## ilmenite TiSnO3
r2SCAN+rVV10 results
volume of the conventional unit cell (hexagonal axes, Z = 6): 455.7 Å³

## SmCu2Ge2 (I4/mmm)
MACE-MPA-0 (machine-learned potential) results
remark: not the ground state
unit cell volume: 175.4 Å³
number of formula units Z: 2

## intermetallic AuPd2Sn (P4/mmm)
GGA-PBEsol results
unit-cell volume (Z = 1): 65.76 Å³
volume per atom: 16.44 Å³

## Al3GaN4 (Cm)
r²SCAN results
volume of the conventional unit cell: 170.4 Å³
number of atoms in the cell: 16

## indium tin bismuth antimonide (In4Sn4BiSb3) (P-43m)
PET-OMAD-S (machine-learned potential) results
unit cell volume: 375.7 Å³
number of atoms in the cell: 12
volume per atom: 31.31 Å³

## HgGeMoBr6 (P-1)
r2SCAN+rVV10 results
volume of the conventional unit cell: 1656 Å³
number of atoms in the cell: 54

## In2S2Se (P-3m1)
PBE+D3(BJ) results
cell volume: 135.3 Å³
number of atoms in the cell: 5

## CaBe3TeO7 (P63mc)
r²SCAN results
cell volume V: 228.7 Å³
number of formula units Z: 2

## Pb6Sn2TeS3Se4 (Cm)
SevenNet-0 (machine-learned potential) results
unit cell volume: 936.7 Å³
number of formula units Z: 2
volume per atom: 29.27 Å³

## Heusler Mn2VGa (Fm-3m)
BEEF-vdW results
volume of the conventional unit cell (16 atoms): 198.9 Å³
volume per atom: 12.43 Å³

## scandium cadmium bismuth oxide (ScCd2BiO6) (R3)
r2SCAN+D3(BJ)-ATM results
unit cell volume (hexagonal axes): 385.7 Å³
number of atoms in the cell: 30

## Cr4MoW3N8 (P-3m1)
PET-OMat-S (machine-learned potential) results
unit cell volume (16 atoms): 149.3 Å³

## YHTe2 (P21/m)
vdW-DF2 results
unit cell volume (Z = 2): 261.5 Å³

## CaSrZrSnO6 (P4/mmm)
GGA-PBEsol results
volume of the unit cell: 272.0 Å³
number of formula units Z: 2

## Sb3GaSe4Te2 (Cm)
PBE+D3(BJ) results
unit-cell volume (Z = 2): 532.4 Å³

## ordered Ta1.5Nb0.5NiSi2 (Cm)
r²SCAN results
cell volume V (20 atoms): 279.5 Å³